orthorhombic Bi4Cu4S9 in No. 62; DFT-r2SCAN; electron effective mass along [010]: 0.29 mₑ; effective electron mass in the a direction: 3.3 mₑ; electron effective mass along [001]: 3.4 mₑ
MnFeGe in P-62m; DFT-r2SCAN; ΔE_f: -0.13 eV/atom